Task: estimate the DFT-HSE06 result for orthorhombic GeSc2S2Te2 in Pmm2.
Answer: theoretical lowest direct bandgap 0.757 eV

Task: estimate the r2SCAN+U result for Rb2KCoF6 in C2/m.
Answer: electron density-of-states effective mass 25 m_e, effective density of states in the conduction band at 300 K 3.1e+21 cm^-3, E(next same-spin CB) − E(lowest CB) 0.18 eV, mdh* 27 m_e, Nv at 300 K 3.4e+21 cm^-3 and splitting between the top valence band and the next same-spin band 0.04 eV

Q: What does r2SCAN+SOC give for CB electrons in orthorhombic CuLaBaSe3 in Cmcm?
A: The absolute Seebeck coefficient S(T = 300 K) at doping level N = 1e+18 cm⁻³ is -444 μV K⁻¹, the absolute Seebeck coefficient S(T = 300 K) at doping level N = 1e+19 cm⁻³ is -250 μV K⁻¹, the absolute Seebeck coefficient S(T = 300 K) at doping level N = 1e+20 cm⁻³ is -90 μV K⁻¹ and the absolute Seebeck coefficient S(T = 300 K) at doping level N = 1e+21 cm⁻³ is -21 μV K⁻¹.

Task: estimate the r2SCAN+rVV10 with HSE06 band edges result for Fm-3m lithium iodide (100) on top of Pm-3m Mg3NF3(100), fit 2.
Answer: valence band offset ΔEv (positive if lower in Mg3NF3) 0.977 eV and conduction band offset ΔEc (positive if lower in Mg3NF3) 0.458 eV

Task: estimate the DFT-r2SCAN result for Sc2Ti2O5Se2 in I4/mmm.
Answer: theoretical band-gap energy 0.59 eV

Task: estimate the r2SCAN+D3(BJ) result for cubic RuMg2H6 in Fm-3m.
Answer: formation energy -0.43 eV/atom

Task: estimate the r2SCAN with HSE06 band edges result for a Na vacancy in hexagonal MgNa6S4 in P63mc (site 6c at 0.47 0.53 0.33) (remark: further charges may be stable).
Answer: E_ZPL (electron capture, initial charge 0) 2.47 eV, relaxation energy E_rel (electron capture, initial charge 0) 0.95 eV, mean phonon energy Eph for capture of an electron by the 0 charge state 27 meV, Huang–Rhys factor S (lower bound, electron capture, q = 0) 35.1, classical barrier for nonradiative electron capture in the 0 charge state 0.60 eV and emission maximum assuming radiative electron capture by a center of charge 0 1.52 eV

Task: estimate the DFT-r2SCAN result for rhombohedral SnAlMo3Nb3 in R3.
Answer: real dielectric function ε1(633 nm) 4.7 and imaginary part of the dielectric constant at a wavelength of 633 nm 27

Q: What does DFT-r2SCAN give for the (100) defect chalcopyrite manganese gallium sulfide surface (a half layer of S termination above a half layer of S and MnGa2)?
A: The Mn magnetic moment (topmost sites, within atomic spheres) is 4.10 Bohr magnetons.

Task: estimate the r2SCAN+rVV10 result for trigonal InSmSrBr6 in P-31c.
Answer: principal component of the electric field gradient at the strontium site 1.34 ×10²¹ V/m², strontium electric field gradient (EFG) asymmetry parameter 0.00, magnitude of CQ(Sr) 9.90 MHz, highest-frequency Sr NQR line 1.65 MHz, principal component of the electric field gradient at the indium site 0.95 ×10²¹ V/m² and indium electric field gradient (EFG) asymmetry parameter 0.00

Q: What does DFT-r2SCAN give for the (111) monoclinic In5Se surface in C2/m?
A: The vacuum work function is 4.03 eV.

Task: estimate the DFT-r2SCAN result for rhombohedral Co3Lu in R-3m.
Answer: formation energy -0.16 eV/atom

Task: estimate the DFT-PBEsol result for CdZn2WAs4 in I-42m (on the lattice of MgZn2WAs4).
Answer: lowest optical-branch frequency at the BZ center (negative for an imaginary mode) 38.61 cm⁻¹

Q: What does r2SCAN+U give for CaFeGaO4 in Cmcm?
A: The highest lattice vibrational frequency is 748 cm⁻¹, the maximum longitudinal phonon frequency at the Gamma point is 747 cm⁻¹, the arithmetic mean of the phonon frequencies is 355 cm⁻¹, the Debye temperature from the mean phonon frequency is 681 K, the largest phonon DOS gap is 24 cm⁻¹ and the zero-point vibrational energy (ZPVE) is 66.0 meV/atom.

Q: What does DFT-HSE06 give for Na substituting for Sn paired with an O vacancy in α-tin(II) oxide in P4/nmm (remark: shallow levels aren't counted)?
A: The lowest-energy charge state throughout the bandgap is 1 e.

Task: estimate the DFT-r2SCAN result for CeCr4S8 in R-3m.
Answer: saturation magnetisation μ_0M_s 0.27 T

Task: estimate the DFT-r2SCAN result for CaCu6O8 in Fm-3m.
Answer: ρ 4.75 g/cm3, formation energy with respect to competing phases 78 meV/atom, cohesive energy of the solid 4.25 eV/atom and electronic DOS g(EF) 0.16 per eV per atom

Task: estimate the DFT-HSE06 result for Sc3PdN in I4/mcm.
Answer: N(E) within ~0.2 eV of EF 0.721 states/eV per atom

Q: What does r2SCAN+SOC give for C24H16HgMn2N4S6Sb2 in P-1?
A: The magnetocrystalline anisotropy constant is 0.030 MJ/m³ and the anisotropy energy E_ani is 0.065 meV per magnetic atom.

Q: What does DFT-HSE06 give for Fe on Ca's site in Ca3BN3 in P4/mmm (site 1a at 0 0 0)?
A: The charge-state transition level (+/0) referenced to the VBM is 0.47 eV and the charge-state transition level (+/0) under the CBM is 0.85 eV.

Q: What does DFT-r2SCAN give for the dilute limit of Si doping in Ni2In-type GaPtMn (remark: it replaces Ga)?
A: The solution energy at the solubility limit is 0.00 eV and the misfit volume ΔV is -2.4 Å³ per solute atom.

Q: What does DFT-r2SCAN give for orthorhombic PtNi3 in Pmmm?
A: The saturation magnetisation μ_0M_s is 0.69 T and the spin polarisation at the Fermi level is -74 %.
Measurements on Ni0.75Pt0.25 (alloy) find a saturation moment per atom of 0.44 μB.

Q: What does DFT-r2SCAN give for Ca5MgCu in P4/mmm?
A: The real dielectric function ε1(633 nm) is -11 and the imaginary part of the dielectric constant at a wavelength of 633 nm is 6.3.

Task: estimate the DFT-r2SCAN result for orthorhombic CuIr2La2 in Immm.
Answer: R at λ = 450 nm 48 %, R at λ = 550 nm 47 %, R at λ = 633 nm 50 % and R at λ = 650 nm 50 %

Q: What does r2SCAN+rVV10 with dielectric-dependent hybrid r2SCAN band edges give for F-43m zinc telluride (100) on top of F-43m copper(I) iodide (100), fit 2 (remark: not checked against measurements)?
A: The valence band offset ΔEv (positive if lower in CuI) is -0.35 eV and the conduction band offset ΔEc (positive if lower in CuI) is -0.98 eV.

Q: What does DFT-r2SCAN give for rhombohedral AlN (aluminium nitride) in R3m (-0.8% uniaxial strain along [0001])?
A: The mean strain normal to the load axis is 0.132 %.

Q: What does DFT-r2SCAN give for the (100) surface of Ti9N10 in Cmmm?
A: The vacuum work function is 3.11 eV.

Task: estimate the DFT-r2SCAN result for tetragonal RuCoScP2 in I-4m2.
Answer: ε″ (interband, 3 eV) 12 and ε″ (interband, 5 eV) 8.8

Q: What does DFT-r2SCAN give for hexagonal GaAgZr in P-62m?
A: The formation energy is -0.41 eV/atom.

Q: What does DFT-r2SCAN give for rhombohedral ordered Ba0.5Ca0.5Te in R-3m?
A: The G_VRH is 20.88 GPa, the Hill-averaged Young's modulus is 52.25 GPa, the elastic tensor component C11 is 60.07 GPa, the elastic tensor component C12 is 19.25 GPa and the elastic tensor component C13 is 24.74 GPa.

Q: What does DFT-PBEsol give for trigonal ordered Sc0.5Ga0.5N in P3m1 (remark: without LO-TO splitting)?
A: The maximum zone-center phonon frequency (no LO-TO splitting) is 617 cm⁻¹.

Q: What does DFT-HSE06 give for a random solid solution of Ag1.75Cu0.25CdSiS4 in Pmn21?
A: The theoretical band-gap energy (incl. SOC) is 2.20 eV and the theoretical Eg bowing factor is 0.12 eV.